Computed values

Calculations on rhombohedral GaSiAsSe [R3m, No. 160] with r²SCAN+rVV10 yield a density of 4.41 g/cm³, an energy above competing phases of 33 meV/atom and a cohesive energy of 3.78 eV/atom.

With r²SCAN+rVV10, we obtain for non-crystalline Ge38Sb15Te47 (remark: a learned potential made the glass) a density of 5.633 g/cm³, a Young's modulus of 28.973 GPa, a mean coordination of 2.987, a mean bond length of 2.734 Å and a formation energy of 0.066 eV/atom.

Calculations on tetragonal Y8InS4 [I4/m, No. 87] with r2SCAN meta-GGA yield a density of 4.78 g/cm³, an energy above competing phases of 78 meV/atom, a cohesive energy of 5.08 eV/atom and a states at Fermi level of 0.47 per eV per atom.

Calculations on trigonal Tc3RuO [P-3m1, No. 164] with r2SCAN meta-GGA yield a density of 10.29 g/cm³, an energy above competing phases of 37 meV/atom, a cohesive energy of 6.09 eV/atom and a states at Fermi level of 0.59 per eV per atom.

With r²SCAN+U, we obtain for monoclinic AgCuRhTiO4 [P2/m, No. 10] a density of 6.13 g/cm³, an energy above competing phases of 163 meV/atom and a states at Fermi level of 0.19 per eV per atom.

With r2SCAN meta-GGA, we obtain for cubic MgTaCo2 [Fm-3m, No. 225] a density of 9.925 g/cm³, a mean distance to the nearest neighbour of 2.599 Å, a lattice constant a of 6.002 Å and a mean distance from the Ta site to its 8 nearest neighbours of 2.599 Å.

With r2SCAN meta-GGA, we obtain for orthorhombic GdLuO3 [Pnma, No. 62] a density of 9.19 g/cm³, an energy above competing phases of 46 meV/atom and a cohesive energy of 7.12 eV/atom.

Calculations on Ba4Co2NbMoO12 [Cmmm] with r²SCAN+U yield a density of 6.54 g/cm³.

With r²SCAN+rVV10, we obtain for monoclinic Co2Au2Se5 [P21/m, No. 11] a density of 8.35 g/cm³, an energy above competing phases of 44 meV/atom, a cohesive energy of 3.67 eV/atom and a states at Fermi level of 0.33 per eV per atom.

Calculations on trigonal MgInAsTe [P3m1, No. 156] with r²SCAN+rVV10 yield a density of 4.64 g/cm³, an energy above competing phases of 36 meV/atom and a cohesive energy of 3.17 eV/atom.

Calculations on orthorhombic NiSbAs [Pmn21, No. 31] with r2SCAN meta-GGA yield a density of 7.60 g/cm³, an energy above competing phases of 11 meV/atom, a cohesive energy of 3.58 eV/atom and a states at Fermi level of 0.43 per eV per atom.

Calculations on triclinic CuHgGe2P3As [P1, No. 1] with r2SCAN meta-GGA yield a density of 5.690 g/cm³, a mean distance to the nearest neighbour of 2.331 Å, a lattice constant a of 5.545 Å, a lattice constant b of 5.581 Å, a lattice constant c of 6.686 Å and a mean distance from the Cu site to its 4 nearest neighbours of 2.296 Å.